Computed values

When Ir3PrB2 (space group #191) is calculated with the free ion's multiplets, the μ_eff (free f ion, 300 K) is 3.6 Bohr magnetons.
When EuRbS2 (space group #166) is calculated with the free ion's multiplets, the μ_eff (free f ion, 300 K) is 3.1 Bohr magnetons.